According to r2SCAN+rVV10 with HSE06 band edges, oxygen replacing phosphorus in ZB indium phosphide (in the growth regime where the defect forms most readily) has a formation energy with Fermi level in mid gap of 1.55 eV.
According to r2SCAN+rVV10 with HSE06 band edges, scandium replacing magnesium in Rb2Mg5As4 [Cmcm] (Wyckoff position 8f (0, 0.36, 0.61), at the chemical potential limit most favorable to the defect) (remark: further charges may be stable) has a formation energy with Fermi level in mid gap of 0.49 eV.
According to r2SCAN with HSE06 band edges, zirconium replacing lutetium in BaLu2O4 [Pnma] (Wyckoff 4c, x = 0.08, y = 0.25, z = 0.89, in the chemical potential limit that most favors the defect) (remark: further charges may be stable) has a formation energy with Fermi level in mid gap of -1.05 eV.
According to r2SCAN+rVV10 with HSE06 band edges, a bismuth-on-fluorine antisite defect in Ca5Bi3F [I4/mcm] (in the growth regime where the defect forms most readily) (remark: further charges may be stable) has a formation energy with Fermi level in mid gap of 2.45 eV.
According to r2SCAN+rVV10 with HSE06 band edges, Zn on Mg's site in Mg3ZnSe4 [P-43m] (in the growth that favours it most) has a formation energy with Fermi level in mid gap of 0.02 eV.
At the r2SCAN with HSE06 band edges level, arsenic replacing selenium in PtSnSe [Pca2_1] (in the growth regime where the defect forms most readily) shows a formation energy with Fermi level in mid gap of 0.59 eV.
At the r2SCAN with HSE06 band edges level, F on Se's site in FeSe2 [Pa-3] (in the growth that favours it most) shows a formation energy with Fermi level in mid gap of 2.00 eV.
At the r2SCAN with HSE06 band edges level, nitrogen replacing sulfur in Er3CuSnS7 [P6_3] (growth environment in which the defect forms most readily, lattice site 2b (1/3, 2/3, 0.82)) (remark: further charges may be stable) shows a formation energy with Fermi level in mid gap of 2.30 eV.
According to r2SCAN with HSE06 band edges, a nitrogen vacancy in Sr2CrN3 [P-1] (2i site at (0.4, 0.84, 0.91), under the growth conditions most favorable for the defect) has a formation energy with Fermi level in mid gap of 0.61 eV.
At the r2SCAN with HSE06 band edges level, interstitial H in PtSnTe [Pca21] (in the growth that favours it most) shows a formation energy with Fermi level in mid gap of 1.16 eV.
According to r2SCAN+rVV10 with HSE06 band edges, O on As's site in CaAl2Si2-type BaCd2As2 [P-3m1] (in the growth that favours it most) (remark: further charges may be stable) has a formation energy with Fermi level in mid gap of 1.79 eV.
According to r2SCAN with HSE06 band edges, interstitial H in Cu2SiSeS2 [Imm2] (in the growth that favours it most) has a formation energy with Fermi level in mid gap of 1.75 eV.
According to r2SCAN with HSE06 band edges, lanthanum replacing strontium in strontium metaniobate [P2_1/c] (in the growth regime where the defect forms most readily) (remark: further charges may be stable) has a formation energy with Fermi level in mid gap of -1.99 eV.
At the r2SCAN+rVV10 with HSE06 band edges level, a hydrogen vacancy in C9H8O4S [P-1] (2i site at (0.37, 0.62, 0.95), in equilibrium with the host's decomposition products) (remark: further charges may be stable) shows a formation energy with Fermi level in mid gap of 0.93 eV.
According to r2SCAN with HSE06 band edges, chlorine replacing oxygen in BaNiO2 [Cmcm] (in the growth regime where the defect forms most readily) has a formation energy with Fermi level in mid gap of 2.60 eV.
According to r2SCAN with HSE06 band edges, a monovacancy in alpha-boron [R-3m] (Wyck. 18h, x/a = 0.14, y/b = 0.86, z/c = 0.14, allowed chemical potentials that minimize the defect's E_f) has a formation energy with Fermi level in mid gap of 2.82 eV.
According to r2SCAN with HSE06 band edges, chlorine replacing oxygen in MgTeO4 [P2/c] (4g site (0.24, 0.12, 0.59), chemical potentials set by the decomposition products) (remark: further charges may be stable) has a formation energy with Fermi level in mid gap of 2.52 eV.
According to r2SCAN with HSE06 band edges, fluorine replacing sulfur in ordered MgSe0.2S0.8 [I4/mmm] (lattice site 4e (0, 0, 0.1), growth environment where the defect forms most readily) has a formation energy with Fermi level in mid gap of 0.25 eV.
According to r2SCAN+rVV10 with HSE06 band edges, interstitial H in Rb2PtCl6 [Fm-3m] (in the growth that favours it most) has a formation energy with Fermi level in mid gap of 0.98 eV.
According to r2SCAN with HSE06 band edges, F on O's site in BaTi4O9 [Pmmn] (site 4e at 0.25 0.6 0.94, in the growth that favours it most) (remark: further charges may be stable) has a formation energy with Fermi level in mid gap of -1.12 eV.
At the r2SCAN with HSE06 band edges level, a native nitrogen interstitial in orthorhombic magnesium silicon nitride [Pna2_1] (in the growth regime where the defect forms most readily) (remark: further charges may be stable) shows a formation energy with Fermi level in mid gap of 5.34 eV.
At the r2SCAN with HSE06 band edges level, fluorine replacing oxygen in SrCu2O2 [I4_1/amd] (in the growth regime where the defect forms most readily) shows a formation energy with Fermi level in mid gap of 2.71 eV.
According to r2SCAN with HSE06 band edges, Cu vacancy in Cu3PS4 [Pmn21] (site 2a at 0 0.15 0, in the growth that favours it most) has a formation energy with Fermi level in mid gap of -0.66 eV.
At the r2SCAN+rVV10 with HSE06 band edges level, S on F's site in C20H4F10O6 [P21/c] (site 4e at 0.46 0.09 0.85, in the growth that favours it most) shows a formation energy with Fermi level in mid gap of 0.76 eV.
At the r2SCAN with HSE06 band edges level, boron replacing silicon in iron disilicide [Cmce] (16g (0.13, 0.04, 0.73), in the defect's most favourable growth limit) (remark: further charges may be stable) shows a formation energy with Fermi level in mid gap of 1.02 eV.
According to r2SCAN+rVV10 with HSE06 band edges, nitrogen replacing tellurium in AgCuGa2Te2Se2 [C2] (in the growth regime where the defect forms most readily) has a formation energy with Fermi level in mid gap of 2.17 eV.
At the r2SCAN with HSE06 band edges level, La on Ca's site in CaCo2O4 [Pnma] (in the growth that favours it most) (remark: further charges may be stable) shows a formation energy with Fermi level in mid gap of 1.34 eV.
At the r2SCAN with HSE06 band edges level, O on P's site in CuIn2PS2 [I-4m2] (in the growth that favours it most) (remark: further charges may be stable) shows a formation energy with Fermi level in mid gap of 1.82 eV.
According to r2SCAN with HSE06 band edges, As on Ge's site in SrCa3Ge2 [Pmc21] (site 2b at 0.5 0.15 0.28, in the growth that favours it most) has a formation energy with Fermi level in mid gap of -0.11 eV.
At the r2SCAN with HSE06 band edges level, lithium replacing beryllium in Be2Si2AsP3 [C2] (in the growth regime where the defect forms most readily) shows a formation energy with Fermi level in mid gap of 1.16 eV.
According to r2SCAN with HSE06 band edges, Li on Mg's site in Ag2MgSnS4 [I-4] (in the growth that favours it most) has a formation energy with Fermi level in mid gap of 0.24 eV.
At the r2SCAN with HSE06 band edges level, lanthanum replacing strontium in Sr6TiO8 [Fm-3m] (in the growth regime where the defect forms most readily) (remark: further charges may be stable; Its formation energy is below zero at every Fermi level, so either the crystal takes up this defect in bulk, or a competing phase that would limit it isn't listed) shows a formation energy with Fermi level in mid gap of -1.47 eV.